Computed values

1. NbTa2Zn3F18 (space group Immm, #71): PET-MAD-S 1.6 (machine-learned potential) (remark: doubtful: the cell and its end members may not have kept one structure) ΔE_mix vs. Fm-3m ZnNbF6 and Fm-3m ZnTaF6 -5.760 meV atom⁻¹